formula & symmetry & theory & result \\
\hline
In1 Pt2 Sn1 Sr1 & P2_1/m & r2SCAN meta-GGA & E above hull 31 meV/atom; atomization energy per atom 4.58 eV/atom; total DOS at the Fermi energy 0.40 per eV per atom; γ_band 4.75 mJ/(mol K²); ρ 10.1 g/cc; formation enthalpy with spin-orbit coupling -0.792 eV/atom \\
Bi1 Y1 Zr1 & I4/mmm & r²SCAN+rVV10 & E above hull 53 meV/atom; atomization energy per atom 5.00 eV/atom; total DOS at the Fermi energy 0.80 per eV per atom; γ_band 5.67 mJ/(mol K²); ρ 8.20 g/cc; formation enthalpy with spin-orbit coupling -0.679 eV/atom \\
B1 Co4 U1 & P6/mmm & r2SCAN meta-GGA & E above hull 12 meV/atom; atomization energy per atom 5.29 eV/atom; total DOS at the Fermi energy 1.02 per eV per atom; γ_band 14.40 mJ/(mol K²); ρ 11.22 g/cc; formation enthalpy with spin-orbit coupling -0.223 eV/atom \\
Mo2 V3 W3 & Immm & r2SCAN meta-GGA & E above hull 16 meV/atom; atomization energy per atom 6.24 eV/atom; total DOS at the Fermi energy 0.49 per eV per atom; γ_band 9.28 mJ/(mol K²); ρ 12.63 g/cc; formation enthalpy with spin-orbit coupling -0.088 eV/atom \\
Cl2 Cu4 La5 O4 P4 & I4/mmm & r2SCAN meta-GGA & E above hull 2 meV/atom; atomization energy per atom 5.48 eV/atom; total DOS at the Fermi energy 0.22 per eV per atom; γ_band 9.7 mJ/(mol K²); ρ 5.94 g/cc \\
Pd4BBi & C2/c & r2SCAN meta-GGA & E above hull 27 meV/atom; atomization energy per atom 4.40 eV/atom; total DOS at the Fermi energy 0.30 per eV per atom; γ_band 4.26 mJ/(mol K²); ρ 11.35 g/cc; formation enthalpy with spin-orbit coupling -0.218 eV/atom \\
Sc3Ru2Cu & P4/mmm & r2SCAN meta-GGA & E above hull 2 meV/atom; atomization energy per atom 5.29 eV/atom; total DOS at the Fermi energy 0.53 per eV per atom; γ_band 7.44 mJ/(mol K²); ρ 6.70 g/cc \\
Fe1 Ta4 Te4 & Pbam & r²SCAN+rVV10 & E above hull 0.0 meV/atom; atomization energy per atom 5.75 eV/atom; total DOS at the Fermi energy 0.25 per eV per atom; γ_band 5.40 mJ/(mol K²); ρ 9.11 g/cc; formation enthalpy with spin-orbit coupling -0.384 eV/atom \\